DFT results

Task: estimate the DFT (LDA) result for Mg4SeTe3 (I-42m) (+1.6% biaxial strain in the (001) plane).
Answer: strain energy E$_{s}$ 1.550 meV atom⁻¹ and direction-averaged in-plane stress σ$_{ip}$ (positive for tension) 0.541 GPa